Computed values

- Hg7Cd8TaTe8Se8 (P1): r²SCAN+rVV10 (remark: the magnetic order is undecided) total magnetic moment 0.00 μB per formula unit
- MgCuO2 (No. 156): r²SCAN+rVV10 (remark: another spin order may be lower) total magnetic moment 0.94 μB per formula unit
- MnPd12Bi3 (No. 229): r²SCAN total magnetic moment 0.00 μB per formula unit
- Hg2SbF7 (No. 63): r²SCAN+D4 total magnetic moment 0.00 μB per formula unit
- Ni9GaGe2 (P-3m1): HISS (remark: another spin order may be lower) total magnetic moment 5.00 μB per formula unit
- BiHf4S3 (P-6m2): r²SCAN total magnetic moment 0.00 μB per formula unit
- MoOsBe (Ima2): r²SCAN total magnetic moment 0.00 μB per formula unit
- CrB-type YSi (Cmcm): r²SCAN total magnetic moment 0.00 μB per formula unit
- Rb20Ge5O4 (No. 23): GGA-PBEsol total magnetic moment 0.00 μB per formula unit
- GeSbTe2I (No. 150): r²SCAN+rVV10 total magnetic moment 0.00 μB per formula unit
- Sc4Pt12Be (No. 229): r²SCAN total magnetic moment 0.00 μB per formula unit
- NiCdO4 (Amm2): GGA-PBEsol total magnetic moment 0.19 μB per formula unit
- Cr2NbSe6 (No. 12): r²SCAN+rVV10 total magnetic moment 5.26 μB per formula unit
- D4 silver antimony telluride: GGA-PBE total magnetic moment 0.00 μB per formula unit
- infinite-layer CaCoO2 (No. 123): vdW-DF-cx (remark: another spin order may be lower) total magnetic moment 1.83 μB per formula unit
- SrZn2N2 (P-3m1): HSE total magnetic moment 0.00 μB per formula unit